We ran DFT-PBEsol on Fe6Sc2N (P4/mmm) and found that its formation energy from the elements is -0.20 eV atom⁻¹.
We ran r2SCAN+U, with HSE06's ε∞ on chromium sesquioxide (Cr2O3) (R-3c) and found that its highest zone-centre phonon wavenumber with the longitudinal-optical (LO) correction is 747 cm-1.
We ran r2SCAN + spin-orbit coupling on free holes in CsHS2O7 (P-1) (remark: The holes are so heavy that they may hop rather than move in bands, which the calculation assumes) and found that its S at carrier concentration 1e+18 cm⁻³ and T = 300 K is 748 μV K⁻¹, its S at carrier concentration 1e+19 cm⁻³ and T = 300 K is 550 μV K⁻¹, its S at carrier concentration 1e+20 cm⁻³ and T = 300 K is 351 μV K⁻¹ and its S at carrier concentration 1e+21 cm⁻³ and T = 300 K is 152 μV K⁻¹.
We ran DFT (r2SCAN) on Hf2TiIr3 (Immm) and found that its electric field gradient (EFG) V_zz at titanium nuclei is -2.01 ×10²¹ V/m² and its asymmetry parameter of the electric field gradient at Ti is 0.79.
When LaSiAsO6 (P-6c2) is calculated with DFT (r2SCAN), the formation energy from the elements is -2.66 eV atom⁻¹.
When C16H18N2 (P-1) is calculated with r2SCAN+rVV10, the electric field gradient (EFG) V_zz at nitrogen nuclei is -10.5 ×10²¹ V/m², the asymmetry parameter of the electric field gradient at N is 0.30, the absolute value of eQV_zz/h at the nitrogen nucleus is 5.20 MHz and the highest ν_NQR(N) is 4.30 MHz.
When SrFeSi2O6 (P-1) is calculated with r2SCAN+U, the calculated density is 3.62 g/cm³ and the formation energy ΔE_cp relative to the most competing phases is 29 meV atom⁻¹.
When Sr6P3N (R-3) is calculated with r2SCAN + spin-orbit coupling (remark: The undoped crystal's own electrons and holes change the coefficient by 10 μV/K or more up to 10¹⁸ per cm³ at 900 K, and the second set's often at heavier doping and lower temperature too. Those values hang on the gap, and on giving electrons and holes the same relaxation time. r2SCAN usually makes a gap too narrow; The holes are so heavy that they may hop rather than move in bands, which the calculation assumes), the undoped conductivity σ along lattice vector a divided by scattering time τ at 900 K is 0.0089 ×10¹⁸ per Ω m s and the σ_c/τ (undoped, 900 K) is 0.0094 ×10¹⁸ per Ω m s.
We ran SevenNet-0 (machine-learned potential) on ordered Ga0.6Al0.4As0.4Sb0.6 (R3m) and found that its formation energy from the elements is -0.26 eV atom⁻¹.
When the (10-17) surface plane of TlScTe2 (R-3m) is calculated with DFT (r2SCAN), the surface energy σ is 0.27 J/m².
When the (1 0 3) surface plane of ordered SnSb0.5As1.5 (I4/mmm) is calculated with r2SCAN+rVV10, the work function φ is 4.63 eV.
When ordered K0.625Na0.375Br (R-3m) is calculated with r2SCAN+rVV10, the average volume per atom is 31.4 A^3/atom.
When Ca4Cu3NiSi8 (C2/m) is calculated with DFT-PBEsol, the average volume per atom is 17.6 A^3/atom.
We ran DFT (r2SCAN) on Rh7Sn (Fm-3m) and found that its calculated density is 12.11 g/cm³, its formation energy ΔE_cp relative to the most competing phases is 8 meV atom⁻¹, its cohesive energy E_c is 5.30 eV atom⁻¹ and its DOS at E_F is 0.91 per eV per atom.
When Au2InGaTe4 (I-4) is calculated with r2SCAN+rVV10, the bulk modulus K is 54 GPa.
We ran r2SCAN+rVV10 on Tl3Sc3PaS8 (R-3m) and found that its formation energy from the elements is -1.64 eV atom⁻¹.
When FeCo9Pd2 (P3m1) (on the lattice of FeCo9Ni2) is calculated with DFT-PBEsol, the bulk modulus K is 321 GPa.
When Li2PbThBr8 (P-1) is calculated with r2SCAN+rVV10, the number of electrons in occupied 4p states per Br atom is 5.4 and the barycentre of the filled part of the Br 4p band referenced to the valence band edge E_v is -1.62 eV.
We ran DFT (r2SCAN) on YPdAs (Pnma) (remark: metallic, and in good metals electrons carry most of the heat) and found that its B/G is 2.07, its longitudinal wave speed c_L is 4.92 km/s, its transverse elastic wave velocity v_t is 2.67 km/s, its average speed of sound is 2.97 km/s, its θ_D is 331 K and its minimum lattice thermal conductivity κ_min is 0.79 W m⁻¹ K⁻¹.
When negative charge carriers (e⁻) in In2HfS3 (P2_1/m) is calculated with HSE06 + spin-orbit coupling, the S at carrier concentration 1e+18 cm⁻³ and T = 300 K is -78 μV K⁻¹, the S at carrier concentration 1e+19 cm⁻³ and T = 300 K is -224 μV K⁻¹, the S at carrier concentration 1e+20 cm⁻³ and T = 300 K is -88 μV K⁻¹ and the S at carrier concentration 1e+21 cm⁻³ and T = 300 K is -24 μV K⁻¹.
We ran DFT (r2SCAN) on neutral V_C in YRh2B2C (I4/mmm) (C-rich) and found that its ΔE_f without atomic relaxation is 0.67 eV and its net magnetic moment change Δμ is 0.0 μ_B.
When Sr2Rh3CuSn4 (P-4m2) is calculated with DFT (r2SCAN), the Sr 4d PDOS at E_F (states/eV/Sr atom) is 0.44, the Rh 4d PDOS at E_F (states/eV/Rh atom) is 0.63, the Cu 3d PDOS at E_F (states/eV/Cu atom) is 0.11, the Sn 5s PDOS at E_F (states/eV/Sn atom) is 0.052 and the Sn 5p PDOS at E_F (states/eV/Sn atom) is 0.47.
We ran DFT (r2SCAN) on Ti2PdPtCu2Al2 (P-4m2) and found that its Ti 3d PDOS at E_F (states/eV/Ti atom) is 1.00, its Pd 4d PDOS at E_F (states/eV/Pd atom) is 0.14, its Pt 5d PDOS at E_F (states/eV/Pt atom) is 0.24, its Cu 3d PDOS at E_F (states/eV/Cu atom) is 0.17 and its Al 3p PDOS at E_F (states/eV/Al atom) is 0.24.
We ran r2SCAN+rVV10 on Pb2SeBr2 (R-3m) and found that its computed electronic band gap is 1.70 eV.